First-principles data

At the r²SCAN level, Ca₂AlTiSi₂O₉F [P1] shows an electronic dielectric constant of 3.25, an ionic contribution to the dielectric constant of 8.63, a real part of the refractive index of 1.80, a birefringence Δn of 0.092, a sub-gap reflectivity R of 0.082 and a high-frequency polarizability α∞ of 18.3 Å³ per formula unit.